crystal	space group	theory	result
CuLaGe	P63/mmc	DFT (PBEsol)	unit cell volume 127.3 Å³; number of atoms in the cell 6; volume per atom 21.22 Å³
SiP2O7	P21/c	DFT (r2SCAN)	unit cell volume 188.4 Å³; number of formula units Z 2
Sr2CuUO6	P2/m	r²SCAN+U	unit cell volume 137.4 Å³; number of formula units Z 1
Mg16Sr7KO24	Cm	PBE0	unit cell volume (96 atoms) 1178 Å³; volume per atom 12.27 Å³